DFT results

Zr₂ZnAg₂F₁₄ (space group C2/m) / HSE / electronic permittivity 2.62 / refractive index 1.62 / birefringence 0.218 / reflectance below the gap 0.056 / electronic polarisability 23.0 Å³ per formula unit